Simulation summary

r²SCAN+rVV10 run on Al2SbAs in #115, at 600 kelvin finished: phonon frequency at which cumulative κ_lat reaches 50% of the total = 58 1/cm, phonon frequency at which cumulative κ_lat reaches 90% of the total = 111 1/cm
DFT (r2SCAN) run on Y2CSe in #160, at 300 kelvin finished: phonon frequency at which cumulative κ_lat reaches 50% of the total = 95 1/cm, phonon frequency at which cumulative κ_lat reaches 90% of the total = 163 1/cm
DFT (r2SCAN) run on Ag3GeP7 in #11, at 300 kelvin finished: phonon frequency at which cumulative κ_lat reaches 50% of the total = 35 1/cm, phonon frequency at which cumulative κ_lat reaches 90% of the total = 104 1/cm
DFT (r2SCAN) run on half-Heusler TaRuSb, at 300 kelvin finished: phonon frequency at which cumulative κ_lat reaches 50% of the total = 76 1/cm, phonon frequency at which cumulative κ_lat reaches 90% of the total = 155 1/cm
r²SCAN+rVV10 run on tetradymite (Bi2Te2S) in #166, at 300 kelvin finished: phonon frequency at which cumulative κ_lat reaches 50% of the total = 28 1/cm, phonon frequency at which cumulative κ_lat reaches 90% of the total = 106 1/cm
r²SCAN+U run on BaCr2(P2O7)2 in P-1, at 300 K finished: phonon frequency at which cumulative κ_lat reaches 50% of the total = 80 1/cm, phonon frequency at which cumulative κ_lat reaches 90% of the total = 293 1/cm
DFT (r2SCAN) run on BaCaGe in P4/nmm, at 300 K finished: phonon frequency at which cumulative κ_lat reaches 50% of the total = 51 1/cm, phonon frequency at which cumulative κ_lat reaches 90% of the total = 173 1/cm
r²SCAN+U run on Ba2CrNbO6 in #194, at 600 kelvin finished: phonon frequency at which cumulative κ_lat reaches 50% of the total = 60 1/cm, phonon frequency at which cumulative κ_lat reaches 90% of the total = 247 1/cm
r²SCAN+rVV10 run on ScSb3Te6 in #166, at 300 kelvin finished: phonon frequency at which cumulative κ_lat reaches 50% of the total = 24 1/cm, phonon frequency at which cumulative κ_lat reaches 90% of the total = 69 1/cm
DFT (r2SCAN) run on thulium pentaphosphide (TmP5) in #11, at 300 kelvin finished: phonon frequency at which cumulative κ_lat reaches 50% of the total = 51 1/cm, phonon frequency at which cumulative κ_lat reaches 90% of the total = 137 1/cm
DFT (r2SCAN) run on Sc3ZrO6 in P21/m, at 600 K finished: phonon frequency at which cumulative κ_lat reaches 50% of the total = 105 1/cm, phonon frequency at which cumulative κ_lat reaches 90% of the total = 274 1/cm
DFT (r2SCAN) run on Ca3NbN3 in #63, at 600 kelvin finished: phonon frequency at which cumulative κ_lat reaches 50% of the total = 71 1/cm, phonon frequency at which cumulative κ_lat reaches 90% of the total = 228 1/cm
r²SCAN+rVV10 run on gallium selenide (GaSe) in #187, at 600 kelvin finished: phonon frequency at which cumulative κ_lat reaches 50% of the total = 49 1/cm, phonon frequency at which cumulative κ_lat reaches 90% of the total = 102 1/cm
DFT (r2SCAN) run on Bi2O2(SeO4) in #68, at 300 kelvin finished: phonon frequency at which cumulative κ_lat reaches 50% of the total = 69 1/cm, phonon frequency at which cumulative κ_lat reaches 90% of the total = 296 1/cm
r²SCAN+U run on rutile-type vanadium(II) fluoride, at 300 kelvin finished: phonon frequency at which cumulative κ_lat reaches 50% of the total = 99 1/cm, phonon frequency at which cumulative κ_lat reaches 90% of the total = 211 1/cm
DFT (r2SCAN) run on InIrO4 in P2/c, at 300 K finished: phonon frequency at which cumulative κ_lat reaches 50% of the total = 66 1/cm, phonon frequency at which cumulative κ_lat reaches 90% of the total = 151 1/cm